{"formula": "Ti2O3 (titanium(III) oxide)", "sg": "P-1", "xc": "r2SCAN+U", "largest local moment [μB]": 0.67, "J_s [T]": 0.00, "min(E_non-FM) − E_FM [meV per magnetic atom]": -15.4}
{"formula": "melt-quenched amorphous As26Se69S5 (at.%)", "xc": "r2SCAN+rVV10", "remark": "a learned potential made the glass; its conductivities tend to be high", "minimum thermal conductivity κ_min at 300 K from the Cahill model [W m⁻¹ K⁻¹]": 0.24, "Cahill-Pohl minimum thermal conductivity at high temperature [W m⁻¹ K⁻¹]": 0.24, "longitudinal speed of sound [km/s]": 2.01, "transverse speed of sound [km/s]": 1.05}
{"formula": "ScZrCu2", "sg": "P4mm", "xc": "DFT (PBEsol)", "V/N [A^3/atom]": 16.7}
{"formula": "Y2HfO5", "sg": "Pnma", "xc": "r2SCAN meta-GGA", "cohesion energy calculated with SO coupling [eV atom⁻¹]": 7.35}
{"formula": "Rb2Ca3Br8", "sg": "C2/m", "xc": "r2SCAN+rVV10", "C46 [GPa]": 0.6}
{"formula": "Sc3PdGa", "sg": "Cmcm", "xc": "r2SCAN meta-GGA", "Sc 3d partial density of states at the Fermi level per eV per Sc atom": 0.56, "Pd 4d partial density of states at the Fermi level per eV per Pd atom": 0.27, "Ga 4s partial density of states at the Fermi level per eV per Ga atom": 0.016, "Ga 4p partial density of states at the Fermi level per eV per Ga atom": 0.40}
{"formula": "hexagonal Mn3Sn", "sg": "P63/mmc", "xc": "r2SCAN meta-GGA", "modulus of rigidity [GPa]": 48, "Young's modulus of elasticity [GPa]": 120}
{"formula": "WMo4Se10", "sg": "Cm", "xc": "PET-OMat-S+D3(BJ) (machine-learned potential)", "lowest Γ-point phonon frequency excluding acoustic modes (imaginary reported as negative) [cm^-1]": 52.81}
{"formula": "LiY2OsO6", "sg": "P21/c", "xc": "r2SCAN meta-GGA", "mean Bader charge on lithium atoms [e]": 0.90, "mean Bader charge on yttrium atoms [e]": 2.25, "mean Bader charge on osmium atoms [e]": 2.25, "mean Bader charge on oxygen atoms [e]": -1.28}
{"formula": "ScZr2FeCu2Al3", "sg": "Amm2", "xc": "r2SCAN meta-GGA", "intraband plasma frequency [eV]": 1.79, "r.m.s. Fermi speed [×10⁵ m/s]": 1.98, "product of resistivity and mean free path [×10⁻¹⁶ Ω m²]": 33.0, "lowest plasma frequency ω_p [eV]": 1.29, "largest principal value of ω_p [eV]": 2.21, "resistivity–mean free path product along the best axis [×10⁻¹⁶ Ω m²]": 24.2}
{"formula": "Pd3Tl", "sg": "P63/mmc", "xc": "r2SCAN meta-GGA", "formation energy [eV atom⁻¹]": -0.22}
{"formula": "CaHf2P3", "sg": "P-3m1", "xc": "r2SCAN meta-GGA", "electron occupation of the 5d subshell per hafnium atom": 3.0, "electron occupation of the 3p subshell per phosphorus atom": 4.1, "centre of gravity of the occupied P 3p states with respect to the Fermi energy [eV]": -3.39}
{"formula": "LaIBr2", "sg": "Cmc21", "case": "+2% uniaxial strain along [100]", "xc": "CHGNet 0.3.0+D3(BJ) (machine-learned potential)", "remark": "doubtful: it relaxed to a cell whose proportions differ from the given one's by over 8%", "lowest Γ-point phonon frequency excluding acoustic modes (imaginary reported as negative) [cm^-1]": 32.50}
{"formula": "RbLiCdS2", "sg": "C2/m", "xc": "r2SCAN+rVV10", "ΔE_hull [meV/atom]": 27, "E_coh [eV atom⁻¹]": 3.20, "mass density [g cm⁻³]": 3.50}
{"formula": "Ca4Ru6O19", "sg": "I23", "xc": "r2SCAN meta-GGA", "ΔE_hull [meV/atom]": 60, "E_coh [eV atom⁻¹]": 5.17, "mass density [g cm⁻³]": 4.76}
{"formula": "Pd3Ga2", "sg": "I4/mmm", "xc": "r2SCAN meta-GGA", "optical dielectric constant (real part, 633 nm)": -7.9, "absorptive part ε_2 of the complex permittivity for 633 nm light": 7.3}
{"formula": "NaMgRhF6", "sg": "P-31c", "xc": "r2SCAN meta-GGA", "modulus of rigidity [GPa]": 24.4, "Young's modulus of elasticity [GPa]": 62.5, "Poisson's ratio ν": 0.28, "mass density [g cm⁻³]": 3.84, "inverse volume compressibility [GPa]": 41.4, "universal anisotropy index A^U": 0.89}
{"formula": "La6P2TeSe3", "sg": "C2/m", "xc": "r2SCAN+rVV10", "N(E_F) including spin-orbit coupling [per eV per atom]": 0.39}
{"formula": "BiNb2O7", "sg": "P21/c", "xc": "r2SCAN+rVV10", "V/N [A^3/atom]": 13.4}
{"formula": "LaMg2H7", "sg": "P41212", "xc": "r2SCAN meta-GGA", "remark": "signs depend on the cell's orientation", "electronic term of the EO tensor element r41 [pm/V]": 0.00}
{"formula": "LaAlSe3", "sg": "Pm-3m", "xc": "DFT (PBEsol)", "bulk modulus K [GPa]": 74}
{"formula": "C14H20Cl2N2Na2O7S2", "sg": "C2", "xc": "r2SCAN+rVV10 and r2SCAN", "remark": "signs depend on the cell's orientation", "piezoelectric charge constant (d34) [pC/N]": -6.8, "piezoelectric charge constant (d36) [pC/N]": 1.8}
{"formula": "MgGa2S4", "sg": "R-3m", "case": "temperature: 300, carriers: electrons, doping: 19", "xc": "r2SCAN's bands with HSE06's correction to the gap (without spin-orbit coupling)", "computed band gap of the band structure used [eV]": 2.29}
{"formula": "Mg2Ag3Ga2", "sg": "Immm", "xc": "r2SCAN meta-GGA", "optical dielectric constant (real part, 633 nm)": -18, "absorptive part ε_2 of the complex permittivity for 633 nm light": 18}